Simulation summary

Within r²SCAN+rVV10, Cd₂Sn₂BiP₃ (space group C2, #5) is found to have a unit cell volume of 443.8 Å³, a number of atoms in the cell of 16 and a volume per atom of 27.74 Å³.